Calculated properties

At the r2SCAN+rVV10 level, Eu2H(BO3) (C2/m) shows a total spin moment of 14.0 μB per formula unit.
At the r2SCAN level, ScWBe2B2 (P-3m1) shows a total spin moment of 0.00 μB per formula unit.
At the r2SCAN level, AlGaPd<sub>2</sub>Co<sub>2</sub>Mn<sub>2</sub> (P-4m2, #115) shows a total spin moment of 10.22 μB per formula unit.
At the r2SCAN+rVV10 level, CeLi<sub>5</sub>Te<sub>4</sub> (Immm, #71) shows a total spin moment of 0.00 μB per formula unit.
According to PBE, FeCo<sub>2</sub>S<sub>6</sub> (Pnnm, #58) has a total spin moment of 2.00 μB per formula unit.
At the r2SCAN level, YAsO<sub>3</sub> (P2<sub>1</sub>/m, #11) shows a total spin moment of 0.00 μB per formula unit.
At the LDA level, Fe2Mn2Al (R-3m) (remark: another spin order may be lower) shows a total spin moment of 8.58 μB per formula unit.
At the PBE+U level, GdSiNO<sub>2</sub> (P6<sub>3</sub>/mcm, #193) (remark: another spin order may be lower) shows a total spin moment of 6.68 μB per formula unit.
At the r2SCAN level, SnSrK<sub>2</sub>SeS<sub>3</sub> (Cc, #9) shows a total spin moment of 0.00 μB per formula unit.
At the r2SCAN level, TiAl3-type Ni<sub>3</sub>Ta shows a total spin moment of 0.00 μB per formula unit.
At the PBEsol+SOC level, NiCo (Pm-3m, #221) shows a total spin moment of 2.27 μB per formula unit.
At the r2SCAN level, ThC (Cmcm) shows a total spin moment of 0.00 μB per formula unit.
At the PBE level, Cr<sub>3</sub>Si (Fm-3m, #225) (remark: doubtful; another spin order may be lower) shows a total spin moment of 1.89 μB per formula unit.
According to HSE06, AuNaO<sub>2</sub> (C2/m, #12) has a total spin moment of 0.00 μB per formula unit.
According to r2SCAN, Fe3IrCd (P-1) (remark: the magnetic order is undecided) has a total spin moment of 9.49 μB per formula unit.
At the r2SCAN+U+rVV10 level, V<sub>3</sub>Zn<sub>2</sub>O<sub>8</sub> (P4<sub>3</sub>32, #212) shows a total spin moment of 3.00 μB per formula unit.